Calculated properties

crystal; symmetry; method; remark; result
Sr6Ir(CN2)2N3; P2_12_12; DFT (r2SCAN); -; "TMF 95 K; Weiss constant θ -92 K"
Co3Mn3Nb2O16; P1; r²SCAN+U; -; "TMF 68 K; Weiss constant θ 54 K; width of the magnon spectrum 34 meV"
Fe2Se; Cmcm; DFT (r2SCAN); -; "TMF 1800 K; Weiss constant θ 1730 K; width of the magnon spectrum 581 meV"
Ba2NiPaS5; Cmc21; DFT (r2SCAN); -; "TMF 150 K; Weiss constant θ -130 K; width of the magnon spectrum 99 meV; spin-wave velocity along the fastest direction 59 km s⁻¹"
RbLaCuO3; C2/m; DFT (r2SCAN); -; "TMF 447 K; Weiss constant θ -337 K; width of the magnon spectrum 457 meV; spin-wave velocity along the fastest direction 270 km s⁻¹"
VBr2Cl; Cmcm; r²SCAN+U+rVV10; -; "TMF 145 K; Weiss constant θ -60 K; width of the magnon spectrum 48 meV; spin-wave velocity along the fastest direction 20 km s⁻¹; lowest magnon propagation speed 0.36 km s⁻¹"
MgFeF5; P2_1/c; r²SCAN+U; -; "TMF 97 K; Weiss constant θ -101 K; width of the magnon spectrum 10 meV; spin-wave velocity along the fastest direction 5.6 km s⁻¹; lowest magnon propagation speed 0.46 km s⁻¹"
LiWF5; C2/c; r²SCAN+U; -; "TMF 53 K; Weiss constant θ -52 K; width of the magnon spectrum 14 meV; spin-wave velocity along the fastest direction 8.1 km s⁻¹; lowest magnon propagation speed 0.68 km s⁻¹"
YCu4Co3O12; Im-3; DFT (r2SCAN); -; TMF 673 K
Y2CoAgC; P4/mmm; DFT (r2SCAN); The state that began with all its spins parallel has lost its moments, and lies 36 meV per spin above this order in r2SCAN, which is far less than parallel spins do in the model. So its spins don't follow the model, and none of these values can be relied on; "TMF 477 K; width of the magnon spectrum 648 meV; spin-wave velocity along the fastest direction 220 km s⁻¹"
RbSrPdF6; Imma; DFT (r2SCAN); -; "TMF 302 K; Weiss constant θ -325 K; width of the magnon spectrum 150 meV; spin-wave velocity along the fastest direction 90 km s⁻¹"
V5Fe4P4; I4/m; DFT (r2SCAN); -; "TMF 1370 K; Weiss constant θ 1310 K; width of the magnon spectrum 720 meV"